DFT results

Within r2SCAN+rVV10, orthorhombic MnSI (space group Pmmn, orthorhombic) is found to have a density of 4.51 g/cm^3, a signed distance to the hull of all other phases (positive above) of 60 meV/atom, a cohesive energy (E<sub>coh</sub>) of 3.41 eV per atom and a total DOS at the Fermi energy of 0.61 per eV per atom.

tetragonal PbTl<sub>3</sub>F<sub>5</sub> (space group P4/nmm, tetragonal) was studied in r2SCAN+rVV10, where its density equals 8.97 g/cm^3, its signed distance to the hull of all other phases (positive above) equals 14 meV/atom and its cohesive energy (E<sub>coh</sub>) equals 3.73 eV per atom.

Within DFT-r2SCAN, rhombohedral PtMgF<sub>6</sub> (space group R-3, rhombohedral) is found to have a density of 5.64 g/cm^3, a signed distance to the hull of all other phases (positive above) of -85 meV/atom and a cohesive energy (E<sub>coh</sub>) of 4.01 eV per atom.

CoMnSe2 (space group I-42d) was studied in DFT-r2SCAN, where its density equals 4.92 g/cm^3, its signed distance to the hull of all other phases (positive above) equals 5 meV/atom and its cohesive energy (E<sub>coh</sub>) equals 3.87 eV per atom.

Experiment gives FeS (NiAs type, P63/mmc) a cohesive energy of 4.14 eV per atom. Experiment gives FeS (mackinawite, P4/nmm) a density of 4.3 g/cm³ (natural mineral, minor Ni, calculated from X-ray cell). Within DFT-r2SCAN, mackinawite (iron(II) sulfide) (space group P4/nmm, tetragonal) (spin polarization neglected) is found to have a density of 4.39 g/cm^3, a cohesive energy (E<sub>coh</sub>) of 4.12 eV per atom and a total DOS at the Fermi energy of 0.405 per eV per atom.

As measured, IrNb3 (Pm-3n) has a density of 11.52 g/cm³. A15 IrNb<sub>3</sub> was studied in DFT-PBE, where its density equals 11.36 g/cm^3, its signed distance to the hull of all other phases (positive above) equals -165 meV/atom, its cohesive energy (E<sub>coh</sub>) equals 7.51 eV per atom and its total DOS at the Fermi energy equals 0.66 per eV per atom.

Zr2FeAl3 (space group Pmna) was studied in DFT-r2SCAN, where its density equals 5.21 g/cm^3, its signed distance to the hull of all other phases (positive above) equals -8 meV/atom, its cohesive energy (E<sub>coh</sub>) equals 4.99 eV per atom and its total DOS at the Fermi energy equals 0.68 per eV per atom.

Within r2SCAN+rVV10, trigonal Y<sub>2</sub>CF<sub>2</sub> (space group P-3m1, trigonal) is found to have a density of 5.19 g/cm^3, a signed distance to the hull of all other phases (positive above) of -106 meV/atom and a cohesive energy (E<sub>coh</sub>) of 6.38 eV per atom.

Within r2SCAN+rVV10, monoclinic Cu<sub>2</sub>Sr<sub>5</sub>F<sub>12</sub> (space group C2/m, monoclinic) is found to have a density of 4.46 g/cm^3, a signed distance to the hull of all other phases (positive above) of 89 meV/atom and a cohesive energy (E<sub>coh</sub>) of 5.10 eV per atom.

Experiment gives IrTe2 (P-3m1) a density of 10.3 g/cm³ (X-ray density). Within DFT-r2SCAN, 1T-iridium ditelluride (spin polarization neglected) is found to have a density of 9.88 g/cm^3, a cohesive energy (E<sub>coh</sub>) of 4.20 eV per atom and a total DOS at the Fermi energy of 0.60 per eV per atom.

rhombohedral Cd<sub>3</sub>PtPd<sub>3</sub>Tb (space group R-3m, rhombohedral) was studied in DFT-r2SCAN, where its density equals 11.72 g/cm^3, its signed distance to the hull of all other phases (positive above) equals 80 meV/atom and its total DOS at the Fermi energy equals 0.27 per eV per atom.

Within DFT-r2SCAN, rhombohedral W<sub>2</sub>Li<sub>2</sub>P<sub>3</sub>Cl (space group R-3m, rhombohedral) is found to have a density of 6.90 g/cm^3, a cohesive energy (E<sub>coh</sub>) of 4.56 eV per atom and a total DOS at the Fermi energy of 0.27 per eV per atom.

trigonal Ti<sub>3</sub>NiS<sub>6</sub> (space group P-31c, trigonal) was studied in DFT-r2SCAN, where its density equals 3.82 g/cm^3, its signed distance to the hull of all other phases (positive above) equals -2 meV/atom, its cohesive energy (E<sub>coh</sub>) equals 5.04 eV per atom and its total DOS at the Fermi energy equals 0.42 per eV per atom.

Within DFT-r2SCAN, orthorhombic PbAu<sub>2</sub>Ca<sub>6</sub> (space group Immm, orthorhombic) is found to have a density of 5.06 g/cm^3, a signed distance to the hull of all other phases (positive above) of 43 meV/atom, a cohesive energy (E<sub>coh</sub>) of 3.09 eV per atom and a total DOS at the Fermi energy of 0.47 per eV per atom.

tetragonal OsTiSb (space group P4/nmm, tetragonal) was studied in r2SCAN+rVV10, where its density equals 10.99 g/cm^3, its signed distance to the hull of all other phases (positive above) equals 209 meV/atom, its cohesive energy (E<sub>coh</sub>) equals 5.76 eV per atom and its total DOS at the Fermi energy equals 0.49 per eV per atom.

tetragonal Al<sub>2</sub>ZnLu<sub>2</sub>Eu (space group I4/mmm, tetragonal) was studied in DFT-PBE, where its density equals 7.42 g/cm^3, its signed distance to the hull of all other phases (positive above) equals 29 meV/atom, its cohesive energy (E<sub>coh</sub>) equals 3.38 eV per atom and its total DOS at the Fermi energy equals 0.69 per eV per atom.

Within DFT-r2SCAN, cubic PdCa<sub>3</sub>Ba (space group Pm-3m, cubic) is found to have a density of 3.09 g/cm^3, a signed distance to the hull of all other phases (positive above) of 21 meV/atom, a cohesive energy (E<sub>coh</sub>) of 2.79 eV per atom and a total DOS at the Fermi energy of 0.75 per eV per atom.

tetragonal Co<sub>2</sub>CsS<sub>2</sub> (space group I4/mmm, tetragonal) was studied in DFT-r2SCAN, where its density equals 5.03 g/cm^3, its signed distance to the hull of all other phases (positive above) equals 46 meV/atom, its cohesive energy (E<sub>coh</sub>) equals 3.93 eV per atom and its total DOS at the Fermi energy equals 0.45 per eV per atom.

Within DFT-r2SCAN, orthorhombic WNbHfN<sub>5</sub> (space group Cmc2<sub>1</sub>, orthorhombic) is found to have a density of 8.41 g/cm^3 and a cohesive energy (E<sub>coh</sub>) of 6.61 eV per atom.

Within DFT-r2SCAN, cubic InCoLi<sub>2</sub> (space group F-43m, cubic) (spin polarization neglected) is found to have a density of 5.41 g/cm^3, a cohesive energy (E<sub>coh</sub>) of 2.49 eV per atom and a total DOS at the Fermi energy of 0.558 per eV per atom.

tetragonal Be<sub>2</sub>NbB<sub>2</sub> (space group P4/mbm, tetragonal) was studied in DFT-r2SCAN, where its density equals 4.73 g/cm^3, its cohesive energy (E<sub>coh</sub>) equals 5.04 eV per atom and its total DOS at the Fermi energy equals 0.339 per eV per atom.

tetragonal PdNiRa<sub>2</sub>H<sub>6</sub> (space group I4mm, tetragonal) was studied in DFT-r2SCAN, where its density equals 7.36 g/cm^3 and its cohesive energy (E<sub>coh</sub>) equals 3.01 eV per atom.

Within DFT-r2SCAN, rhombohedral Y<sub>2</sub>Ge<sub>2</sub>NH (space group R3m, rhombohedral) is found to have a density of 5.27 g/cm^3, a signed distance to the hull of all other phases (positive above) of 47 meV/atom, a cohesive energy (E<sub>coh</sub>) of 4.87 eV per atom and a total DOS at the Fermi energy of 0.02 per eV per atom.

Within DFT-r2SCAN, Rb2CuFe(CN)6 (space group I4/mmm) is found to have a density of 2.71 g/cm^3, a signed distance to the hull of all other phases (positive above) of 139 meV/atom and a cohesive energy (E<sub>coh</sub>) of 5.34 eV per atom.

tetragonal BiInPt<sub>2</sub>Zr<sub>2</sub> (space group I-42d, tetragonal) was studied in DFT-PBE, where its density equals 10.93 g/cm^3 and its cohesive energy (E<sub>coh</sub>) equals 5.55 eV per atom.

double perovskite BiLuBa<sub>2</sub>O<sub>6</sub> was studied in r2SCAN+rVV10, where its density equals 8.16 g/cm^3 and its cohesive energy (E<sub>coh</sub>) equals 5.62 eV per atom.

RbLa(CO3)2 (space group R-3m) was studied in DFT-r2SCAN, where its density equals 3.51 g/cm^3 and its cohesive energy (E<sub>coh</sub>) equals 5.96 eV per atom.

tetragonal AlCsS<sub>2</sub> (space group I-42d, tetragonal) was studied in DFT-PBE, where its density equals 3.19 g/cm^3, its signed distance to the hull of all other phases (positive above) equals 100 meV/atom and its cohesive energy (E<sub>coh</sub>) equals 3.82 eV per atom.

When MoS2 (P63/mmc) is measured, the density is 4.9982 g/cm³ (molybdenite, 299 K, X-ray diffraction). Within r2SCAN+D4, 2H-MoS2 (space group P63/mmc) is found to have a density of 4.88 g/cm^3 and a signed distance to the hull of all other phases (positive above) of -256 meV/atom.

Within DFT-r2SCAN, orthorhombic silver aluminum telluride (space group Pna2<sub>1</sub>, orthorhombic) is found to have a density of 5.26 g/cm^3, a signed distance to the hull of all other phases (positive above) of -35 meV/atom and a cohesive energy (E<sub>coh</sub>) of 3.19 eV per atom.

Within DFT-PBE, hexagonal Ga<sub>2</sub>Mn<sub>6</sub>LiGe<sub>4</sub> (space group P6/mmm, hexagonal) is found to have a density of 6.81 g/cm^3, a signed distance to the hull of all other phases (positive above) of 21 meV/atom, a cohesive energy (E<sub>coh</sub>) of 3.61 eV per atom and a total DOS at the Fermi energy of 0.52 per eV per atom.

trigonal Pd<sub>3</sub>Se<sub>5</sub>Cl (space group P31m, trigonal) was studied in r2SCAN+rVV10, where its density equals 6.84 g/cm^3, its signed distance to the hull of all other phases (positive above) equals 41 meV/atom, its cohesive energy (E<sub>coh</sub>) equals 3.49 eV per atom and its total DOS at the Fermi energy equals 0.45 per eV per atom.